DFT results

rev-vdW-DF2 run on MoO₃ (Cmcm), +1% uniaxial strain along [010] finished: energy relative to the unstrained structure = -0.078 meV per atom, σ_uniaxial (tensile > 0) = 0.237 GPa
HSE06 + spin-orbit coupling run on Ag₂HgSnSe₂S₂ (C2), CB electrons finished: Seebeck coefficient (1e+18 cm⁻³ doping, 300 K) = -216 μV K⁻¹, Seebeck coefficient (1e+19 cm⁻³ doping, 300 K) = -76 μV K⁻¹, Seebeck coefficient (1e+20 cm⁻³ doping, 300 K) = -23 μV K⁻¹
r2SCAN + spin-orbit coupling run on C₁₄H₁₂MnN₂O₄S (P-1) finished: MCA constant = 0.040 MJ/m³, magnetic anisotropy energy (MAE) = 0.082 meV per magnetic atom
r²SCAN run on NaBiCrMoO₈ (I-4) finished: quadrupole asymmetry parameter for chromium = 0.00, unsigned quadrupole coupling constant (QCC) of Cr = 13.5 MHz, Cr NQR frequency ν_NQR (highest line) = 6.75 MHz, principal EFG component Vzz at the Mo site = 3.97 ×10²¹ V/m², quadrupole asymmetry parameter for molybdenum = 0.00, unsigned quadrupole coupling constant (QCC) of Mo = 2.11 MHz